First-principles data

Crystal; Space group; Theory; Result
tetragonal PbInPt5; P4/mmm; DFT-r2SCAN; unit-cell volume (Z = 1) 126.5 Å³
hexagonal LiCaAs; P-6m2; SCAN+rVV10; unit cell volume (Z = 1) 63.77 Å³
NbW15Rh48; Fmm2; DFT-r2SCAN; "unit cell volume (Z = 4) 3599 Å³; volume per atom 14.06 Å³"
monoclinic SnAu2MgSe3Te; Cm; DFT-HSE06; "unit cell volume (16 atoms) 456.3 Å³; volume per atom 28.52 Å³"
Li8Zn; I4/mmm; AM05; cell volume V (18 atoms) 321.5 Å³
orthorhombic WMg3N3; Cmcm; DFT-r2SCAN; "unit-cell volume 321.4 Å³; number of formula units Z 4; volume per atom 11.48 Å³"
orthorhombic HgGe2SnTe4; Cmmm; DFT-r2SCAN; volume of the unit cell (16 atoms) 455.0 Å³
SrPdBi; Pnma; r²SCAN+rVV10; "volume of the unit cell (Z = 4) 311.8 Å³; volume per atom 25.98 Å³"
rhombohedral In7As3Sb4; R3; DFT-PBEsol; "volume of the unit cell (hexagonal axes, Z = 3) 1334 Å³; volume per atom 31.76 Å³"
monoclinic BiBaO3; C2/m; SevenNet-l3i5 (machine-learned potential); unit cell volume (20 atoms) 344.7 Å³
Cu4SnTe4; I4/mmm; r²SCAN+rVV10; cell volume V (18 atoms) 382.9 Å³
monoclinic PtPdNa2K2As4; C2/m; MACE-MPA-0 (machine-learned potential); "conventional cell volume 502.8 Å³; number of atoms in the cell 20"
orthorhombic Al2GaSb3; Imm2; r²SCAN+rVV10; "volume of the unit cell 1042 Å³; number of formula units Z 6"
Pd2Cu3; R-3m; DFT-PBE; "conventional cell volume (hexagonal axes, Z = 3) 201.8 Å³; volume per atom 13.45 Å³"
orthorhombic Sc2Se3; Fddd; DFT-r2SCAN; "cell volume 1946 Å³; number of formula units Z 16; volume per atom 24.33 Å³"
orthorhombic Zn5MgGeO8; Immm; rigid-ion Morse (force field); conventional cell volume (30 atoms) 293.2 Å³
triclinic HgLuNaF6; P-1; PBE0; "cell volume V 221.8 Å³; number of atoms in the cell 18; volume per atom 12.32 Å³"
rock-salt NbC; Fm-3m; MEAM (force field); conventional cell volume (Z = 4) 94.82 Å³
orthorhombic In2Al2N2PAs; Pmm2; DFT-r2SCAN; conventional cell volume (8 atoms) 142.1 Å³
cubic PdPtMg2; Fm-3m; DFT-PBE; "conventional cell volume 255.9 Å³; number of atoms in the cell 16"
Rh4SbAs3Se4; R3; DFT-PBEsol; "volume of the conventional unit cell (hexagonal axes, Z = 3) 643.8 Å³; volume per atom 17.88 Å³"
hexagonal Co2Pd; P63/mmc; DFT-PBE; "volume of the unit cell (Z = 2) 76.97 Å³; volume per atom 12.83 Å³"
orthorhombic Mo3Ti3B4; Amm2; DFT-r2SCAN; volume of the unit cell (Z = 2) 225.8 Å³
rhombohedral MnGe2Se4; R-3m; r²SCAN+rVV10; "volume of the unit cell (hexagonal axes) 457.8 Å³; number of formula units Z 3"